Simulation summary

Crystal & Symmetry & System & Theory & Result \\
\hline
GaPaCl5 & C2/c & - & r²SCAN+rVV10 & Ga 4s electron count per atom (filled states) 2.0; centre of gravity of the occupied Ga 4s states with respect to the top of the valence band -4.21 eV; Ga 4p electron count per atom (filled states) 0.7; Pa 6d electron count per atom (filled states) 2.0; Pa 5f electron count per atom (filled states) 1.8; centre of gravity of the occupied Pa 5f states with respect to the top of the valence band -1.52 eV \\
LaGaO3 & I4/mcm & electrons & HSE06 with spin–orbit coupling & peak τ-scaled power factor σS²/τ at room temperature 3.3 ×10¹⁰ W/(m K² s); peak τ-scaled power factor σS²/τ at 600 K 8.8 ×10¹⁰ W/(m K² s); peak τ-scaled power factor σS²/τ at 900 K 19 ×10¹⁰ W/(m K² s) \\